Computed values

Task: estimate the r²SCAN + SOC result for electrons in Ba2CaO6U in P21/c, no. 14 (remark: The undoped crystal's own electrons and holes change the coefficient by 10 μV/K or more up to 10¹⁸ per cm³ at 900 K, and the second set's often at heavier doping and lower temperature too. Those values hang on the gap, and on giving electrons and holes the same relaxation time. r2SCAN usually makes a gap too narrow. HSE06 gives these bands a gap of 3.81 eV; The electrons are so heavy that they may hop rather than move in bands, which the calculation assumes).
Answer: Seebeck coefficient (1e+18 cm⁻³ doping, 300 K) -816 μV/K, Seebeck coefficient (1e+19 cm⁻³ doping, 300 K) -618 μV/K, Seebeck coefficient (1e+20 cm⁻³ doping, 300 K) -419 μV/K and Seebeck coefficient (1e+21 cm⁻³ doping, 300 K) -214 μV/K